Simulation summary

formula, space group, case, experimental value, theory, result
ilmenite-type MnGeO3, "R-3, #148", -, -, HSE06, computed E_gap 3.56 eV
AlScN2, "P3m1, #156", "(11-20) slab, t_film = 8.3 Å", -, HSE12, computed minimum direct band gap 3.611 eV
GaRh4Y2Ge3, "P-4m2, #115", -, -, r2SCAN, ρλ along the worst axis 23.8 ×10⁻¹⁶ Ω m²
GaBaGe, "P-6m2, #187", -, -, r2SCAN, "CIELAB lightness L* 71; a* (CIELAB colour) -6; b* 9; CIE 1976 a,b chroma 11"
GaCr2C, "P63/mmc, #194", -, bulk modulus 188 GPa (MAX phase), r²SCAN+D4, B0 147 GPa
Sn2Ba3Sb4, "C2/m, #12", -, -, r²SCAN+rVV10, volume-normalised absorption cross-section of a small spherical particle in water over 400–700 nm 12 μm²/μm³; volume-normalised absorption cross-section of a small spherical particle in water over 700–1350 nm 4.2 μm²/μm³
Ca10Si6F, I-42m, "(101) surface, ending in Ca over Si, Ca and Si and, on the other side, ending in Si over Ca", -, r2SCAN, "mean surface excess energy per unit area 0.95 J m⁻²; average of the principal surface stresses (mean of both faces, tension positive) 0.1 N/m"
Tl2H4AsPO8, "C2, #5", -, -, r2SCAN, ΔHf -1.45 eV per atom